Calculated properties

Q: What does r2SCAN with HSE06 band edges give for carbon replacing arsenic (CAs) in rhombohedral ZnGaAsS (R3m, #160) (Δμ at the growth limit of lowest defect ΔH<sub>f</sub>)?
A: The ΔH<sub>f</sub> (E<sub>F</sub> = E<sub>VBM</sub> + E<sub>g</sub>/2) is 1.26 eV.